DFT results

monoclinic Cs2Sc2PaSe6 (C2/m, No. 12) | r2SCAN+rVV10 | stiffness coefficient c11: 69.6 GPa | stiffness coefficient c12: 22.0 GPa | stiffness coefficient c13: 16.1 GPa | stiffness coefficient c22: 71.7 GPa | stiffness coefficient c23: 18.0 GPa | stiffness coefficient c33: 59.3 GPa
hexagonal CaCuSb (P63/mmc, No. 194) | rev-vdW-DF2 | heat of formation: -0.71 eV/atom
BaSr7 (P-6m2) | DFT-r2SCAN | energy above the convex hull: 0.0 meV per atom | E_coh: 1.84 eV/atom | ρ: 2.68 g/cm^3
YbIn2S4 (Cccm) | DFT-r2SCAN | stiffness coefficient c11: 139 GPa | stiffness coefficient c12: 19.4 GPa | stiffness coefficient c13: 25.3 GPa | stiffness coefficient c22: 59.0 GPa | stiffness coefficient c23: 22.7 GPa | stiffness coefficient c33: 73.6 GPa
monoclinic CsAgFeCl6 (C2, No. 5) | r2SCAN+U+rVV10 | cell volume per atom: 31.0 Å³ per atom
rhombohedral Ag2TiI6O18 (R-3, No. 148) | DFT-r2SCAN | number of electrons in occupied 4d states per Ag atom: 9.9 | occupied Ag 4d band center relative to the valence band maximum: -0.58 eV | number of electrons in occupied 3d states per Ti atom: 1.9 | occupied Ti 3d band center relative to the valence band maximum: -3.79 eV | number of electrons in occupied 5p states per I atom: 2.2 | occupied I 5p band center relative to the valence band maximum: -5.49 eV
KNa2BO3 (Pmmn), Be on B's site | r2SCAN with HSE06 band edges (remark: further charges may be stable) | zero-phonon line (ZPL) for electron capture at q = 0: 2.30 eV | Franck–Condon relaxation energy on electron trapping by the 0 charge state: 1.29 eV | average phonon energy for electron capture in charge state 0: 71 meV | lower bound on the HR factor for electron capture at charge 0: 18.1 | classical energy barrier to non-radiative electron capture by the defect in charge state 0: 0.20 eV | free-to-bound emission peak (radiative electron capture, initial q = 0): 1.01 eV
Ruddlesden–Popper La4Co3O10 (P21/c, No. 14), (100)-oriented surface, O-terminated, with La beneath | DFT-r2SCAN | average surface stress (fxx + fyy)/2 (positive in tension): 1.9 N/m
Cu2AlBSe4 (I-4), interstitial H, in the growth that favours it most | r2SCAN with HSE06 band edges | defect formation energy at mid-gap: 1.15 eV
B-Ta2O5, vacancy on the O sublattice (VO), 8f site at (0.11, 0.45, 0.97) | DFT-HSE06 (remark: further charges may be stable) | luminescence band width at 300 K for capture of a hole by the defect with charge +1: 0.68 eV
P63/mmc MoS2 (0001)/I4/mcm SrS2 (112) interface | r2SCAN+rVV10 with HSE06 band edges | hole barrier from the film into the substrate: -0.70 eV | electron barrier from the substrate into the film: -1.63 eV
tetragonal IrCo8 (I4/mmm, No. 139), (001)-oriented surface, film thickness 5.3 Å | HSEsol (remark: doubtful: it includes the strain energy of another functional's geometry) | surface energy γ: 2.23 J m-2
cubic MnV4Se8 (F-43m, No. 216) | DFT-r2SCAN | mean atomic spin moment of manganese including its induced spin density: 4.57 μ_B | mean atomic spin moment of vanadium including its induced spin density: 1.61 μ_B
rhombohedral RbK3Tl4Br8 (R-3m, No. 166) | r2SCAN+rVV10 | heat of formation: -1.45 eV/atom
monoclinic Ag2Ga2TeSe3 (C2, No. 5) | r2SCAN with the gap of HSE06, with independent particles | largest principal refractive index in the long-wavelength limit: 2.78 | E0 (Wemple-DiDomenico model): 4.1 eV
tetragonal BaSrF4 (I41/amd, No. 141) | DFT-r2SCAN | energy above the convex hull: 14 meV per atom | E_coh: 5.42 eV/atom | ρ: 4.64 g/cm^3
trigonal MgCdSeS (P3m1, No. 156) | r2SCAN+rVV10 and r2SCAN | electron polaron coupling constant α: 0.679 | polaron binding energy for electrons: 25 meV | electron polaron mass: 0.22 m_e | dimensionless Fröhlich hole–phonon coupling constant: 1.68 | hole polaron stabilization energy: 63 meV | polaron-renormalized hole effective mass: 2.0 m_e
orthorhombic PdGeS (Pca21, No. 29) | mBJ | strong optical absorption onset E_onset at 10 μm⁻¹: 1.096 eV | optical reflectivity at a wavelength of 589 nm: 52.31 % | optical constant n at 589 nm: 5.005 | k (589 nm): 2.433 | optical constant n at 193 nm: 1.458 | k (193 nm): 1.760
CoRh6Ga5 (Immm) | DFT-r2SCAN | cell volume per atom: 13.4 Å³ per atom
triclinic CaBiVO5 (P-1, No. 2) | DFT-r2SCAN | energy above the convex hull: 10 meV per atom | E_coh: 5.42 eV/atom | ρ: 5.35 g/cm^3 | formation energy with SOC: -2.456 eV/atom
tetragonal Ba2Pt4AgGe3 (P-4m2, No. 115) | DFT-r2SCAN | hyperbolic bandwidth: 0.00 eV | average interband ε₂ between 800 and 2500 nm: 30
triclinic Ac2NiOsO8 (P-1, No. 2) | r2SCAN+U | energy above the convex hull: 77 meV per atom | ρ: 8.23 g/cm^3 | formation energy with SOC: -2.219 eV/atom
orthorhombic Cu2Ge (Pnma, No. 62) | DFT-r2SCAN | L* value: 87 | a*: 2 | CIELAB b* (+ yellow, − blue): 7 | C*: 7
tetragonal Be5Zn7AsP7 (P-4m2, No. 115) | DFT-r2SCAN | shear modulus of elasticity: 46 GPa | Young's modulus: 117 GPa